Calculated properties

rhombohedral PbZn₃STe₃ (R3m, #160) by MACE-MPA-0 (machine-learned potential) → heat of formation -0.43 eV per atom
tetragonal ScPt₁₂Sn₃ (P4/mmm, #123) by DFT-r2SCAN → heat of formation -0.58 eV per atom
Pd2Te (Pnma) by DFT-r2SCAN → heat of formation -0.32 eV per atom
Li2CdSnS4 (C2221) by r2SCAN+rVV10 → heat of formation -0.97 eV per atom
Cr3Ru (P4/mmm) by DFT-r2SCAN → heat of formation 0.12 eV per atom
rhombohedral Y₂InSe (R-3m, #166) by r2SCAN+rVV10 → heat of formation -1.31 eV per atom
monoclinic LaAg₂Zn (C2/c, #15) by DFT-PBEsol → heat of formation -0.26 eV per atom
monoclinic MgAg₃ZnGa (P2₁/m, #11) by DFT-r2SCAN → heat of formation -0.05 eV per atom
CaNiGeH (P4/nmm) by DFT-r2SCAN → heat of formation -0.57 eV per atom
Mg2RuO4 (Fd-3m) by DFT-r2SCAN → heat of formation -1.92 eV per atom
monoclinic PbSn(AsO₄)₂ (C2/m, #12) by DFT-r2SCAN → heat of formation -1.50 eV per atom
ZnMoO4 (P-1) by r2SCAN+D4 → heat of formation -2.00 eV per atom [lab value: formation enthalpy = -1139.7 kJ/mol]